Simulation summary

1. Sr2ZrVO6 (space group P-1): r²SCAN+U electron band mass 1.20 m0
2. HgHfCl6 (space group R-3): DFT-PBEsol (remark: without LO-TO splitting) highest-frequency Γ mode without LO–TO splitting 335 cm^-1